DFT results

formula	space group	functional	300 K resistivity of 8-nm-wide square nanowires calculated with the r²SCAN functional [uOhm cm]
Zn2Pd5Pr	I4/mmm	r²SCAN	32.7
Au2Lu	I4/mmm	r²SCAN	22.0
AlZn2Zr	P4/mmm	r²SCAN	29.3
GaCaGe	P63/mmc	r²SCAN	99.9
SnNi2Lu2	Immm	r²SCAN	34.2
tungsten phosphide (WP)	P-6m2	r²SCAN	14.8
Co2LuB2	I4/mmm	r²SCAN	21.5
LaIrSi2	Cmcm	r²SCAN	30.3
Ir2LaGeSi	I4mm	r²SCAN	17.7
ordered TiSb0.5P0.5	P63/mmc	r²SCAN	64.2
GaLa3N	R-3c	r²SCAN	89.4
CuLaSi	P-6m2	r²SCAN	78.2
OsTcHf2	Fm-3m	r²SCAN	20.2
NaCaNi2N2	P-4m2	r²SCAN	4.4
Cd3PdCa4	Im-3m	r²SCAN	22.8
CaSn	Cmcm	r²SCAN	58.7
AlB2-type magnesium diboride	P6/mmm	r²SCAN	17.6
AlB2-type Al2Th	-	r²SCAN	72.0